Sn2SICl (Pnma) by r²SCAN -> calculated minimum direct energy gap 2.18 eV